Calculated properties

When Ca2SF2 (space group P-3m1) is calculated with r2SCAN meta-GGA, the shear modulus is 43 GPa and the modulus of elasticity in tension is 108 GPa.
When Pd2Te3 (space group R-3c) is calculated with r2SCAN meta-GGA, the shear modulus is 18 GPa and the modulus of elasticity in tension is 51 GPa.
We ran r2SCAN meta-GGA on ScNbFe4 (space group F-43m) and found that its shear modulus is 86.7 GPa, its modulus of elasticity in tension is 215 GPa, its Poisson ratio is 0.24, its theoretical density is 7.10 g/cm³, its K is 136 GPa and its A^U is 0.12.
We ran r2SCAN meta-GGA on FeNiSi (space group Pnma) and found that its shear modulus is 68 GPa and its modulus of elasticity in tension is 180 GPa.
When Ti5TaO3 (space group P31m) is calculated with r2SCAN meta-GGA, the shear modulus is 95 GPa and the modulus of elasticity in tension is 248 GPa.
We ran r2SCAN meta-GGA on Na4ReN3 (space group Cc) and found that its shear modulus is 18.9 GPa, its modulus of elasticity in tension is 49.7 GPa, its Poisson ratio is 0.32, its theoretical density is 4.07 g/cm³, its K is 44.5 GPa and its A^U is 0.59.
We ran r2SCAN meta-GGA on La2O2(CO3) (space group C2/c) and found that its shear modulus is 49 GPa and its modulus of elasticity in tension is 130 GPa.
When CsB9H14 (space group P-1) is calculated with r2SCAN meta-GGA, the shear modulus is 3.6 GPa, the modulus of elasticity in tension is 9.5 GPa, the Poisson ratio is 0.32, the theoretical density is 1.68 g/cm³, the K is 8.0 GPa and the A^U is 4.4.
When CaPt2InSi (space group P4/nmm) is calculated with r2SCAN meta-GGA, the shear modulus is 28.5 GPa, the modulus of elasticity in tension is 78.9 GPa, the Poisson ratio is 0.39, the theoretical density is 9.77 g/cm³, the K is 114 GPa and the A^U is 0.47.
We ran r2SCAN+rVV10 on ThMnPo3 (space group Cmcm) and found that its shear modulus is 24 GPa and its modulus of elasticity in tension is 64 GPa.
We ran r2SCAN+rVV10 on AlSe (space group R3m) and found that its shear modulus is 19 GPa and its modulus of elasticity in tension is 47 GPa.
When Mg2Ag5Cd5 (space group C2/m) is calculated with r2SCAN meta-GGA, the shear modulus is 18 GPa and the modulus of elasticity in tension is 49 GPa.
In experiments on Cu3AsS4 (phase not stated), the shear modulus is 47.5 GPa (298 K, ultrasound) and the Young's modulus is 132 GPa (298 K). We ran DFT (PBEsol) on enargite Cu3AsS4 and found that its shear modulus is 36 GPa and its modulus of elasticity in tension is 95 GPa.
We ran r2SCAN meta-GGA on Fe2AsP3 (space group Pm) and found that its shear modulus is 156 GPa, its modulus of elasticity in tension is 362 GPa, its Poisson ratio is 0.16, its theoretical density is 5.87 g/cm³, its K is 174 GPa and its A^U is 0.43.
When Mn2IrSi (space group I-4m2) is calculated with r2SCAN meta-GGA, the shear modulus is 70.2 GPa, the modulus of elasticity in tension is 185 GPa, the Poisson ratio is 0.31, the theoretical density is 10.4 g/cm³, the K is 165 GPa and the A^U is 0.93.
When Ni7Ge4 (space group P-6m2) is calculated with r2SCAN meta-GGA, the shear modulus is 54.8 GPa, the modulus of elasticity in tension is 149 GPa, the Poisson ratio is 0.36, the theoretical density is 8.74 g/cm³, the K is 179 GPa and the A^U is 0.75.